Calculated properties

orthorhombic SnPdS in Pca2_1, #29 | PET-OMat-S (machine-learned potential) | unit cell volume: 239.4 Å³ | number of atoms in the cell: 12
monoclinic Ti2NbTe6 in C2/m, #12 | rVV10 | cell volume: 515.9 Å³ | number of formula units Z: 2
hexagonal AuLaAs in P6_3/mmc, #194 | DFT-r2SCAN | cell volume V: 143.4 Å³ | number of formula units Z: 2 | volume per atom: 23.89 Å³
hexagonal SnPtMg2 in P6_3/mmc, #194 | DFT-r2SCAN | volume of the unit cell (Z = 2): 155.9 Å³